NaMgVO4 (space group Cmcm) by r2SCAN -> shear modulus G 48 GPa, Young's modulus 124 GPa
Ga2PdBa2 (space group C2/m, no. 12) by r2SCAN -> CIE L* 77, CIE 1976 a* coordinate 0.00, b* value 8, CIELAB chroma 8
perovskite lanthanum scandate, for T = 600 K by r2SCAN -> lattice thermal conductivity 2.7 W/mK, monoisotopic lattice thermal conductivity 2.7 W/mK, κ_lat (grain size 100 nm) 2.1 W/mK, lattice thermal diffusivity 0.92 mm²/s, volumetric specific heat at constant volume 2.94 MJ/(m³ K), mode-heat-capacity-weighted average anharmonic linewidth as a percentage of frequency 5.9
CuLi2F5 (space group C2/c, no. 15) by r2SCAN -> mean atomic volume 10.0 Å³ per atom
Sn4Ge4SeTe7 (space group P1, no. 1), neutral Se antisite on the Ge site (site 1 of 4), cell size N_atoms = 32 by r2SCAN -> average outward breathing displacement of the defect's nearest neighbours 0.151 Å, maximum displacement of a host atom from its unrelaxed position 0.429 Å
CaGe3S4 (space group Pm, no. 6), ε_biax = +1.2% in the (010) plane by r2SCAN+rVV10 -> E_strain 1.414 meV/atom, mean in-plane stress (negative in compression) 0.891 GPa
Ga4Ir3RhLa2 (space group P-4m2, no. 115) by r2SCAN -> electric field gradient Vzz at La -1.64 ×10²¹ V/m², magnitude of CQ(La) 8.19 MHz, highest zero-field quadrupole resonance frequency of the La nuclei 1.75 MHz, electric field gradient Vzz at Rh 11.4 ×10²¹ V/m², Rh quadrupolar asymmetry parameter ηQ 0.00
Co2B (space group I4/mcm) by PBEsol -> ρ (I ∥ a) at 300 K 18 uOhm cm, resistivity parallel to c at 300 K 11 uOhm cm [measured: resistivity 33 μΩ cm (298 K)]